Q: What does r²SCAN give for Au4Ba2BiCa2Sb3 (space group Cm, monoclinic)?
A: The volume of the conventional unit cell (Z = 2) is 686.3 Å³ and the volume per atom is 28.60 Å³.

Q: What does EAM (force field) give for AlTa3 (space group Cmcm, orthorhombic) (remark: doubtful: it relaxed to a cell whose proportions differ from the given one's by over 8%)?
A: The volume of the conventional unit cell (16 atoms) is 292.3 Å³.

Q: What does r2SCAN+rVV10 give for Br6In2Zr (space group P4/mnc, tetragonal)?
A: The volume of the conventional unit cell (18 atoms) is 565.6 Å³ and the volume per atom is 31.42 Å³.

Q: What does r²SCAN give for WMnRu2 (space group Fm-3m)?
A: The volume of the conventional unit cell (16 atoms) is 229.4 Å³ and the volume per atom is 14.34 Å³.

Task: estimate the r²SCAN result for AlInSr2 (space group Cm, monoclinic).
Answer: volume of the conventional unit cell 314.3 Å³, number of formula units Z 2 and volume per atom 39.29 Å³

Q: What does r²SCAN give for GeMnYb (space group Pnma, orthorhombic)?
A: The volume of the conventional unit cell is 240.4 Å³ and the number of formula units Z is 4.

Q: What does r2SCAN+U+rVV10 give for Cl4FrMnTl (space group P21/m, monoclinic)?
A: The volume of the conventional unit cell is 436.2 Å³ and the number of atoms in the cell is 14.

Task: estimate the r²SCAN result for RuSiZr (space group P21/m, monoclinic).
Answer: volume of the conventional unit cell 289.7 Å³ and number of formula units Z 6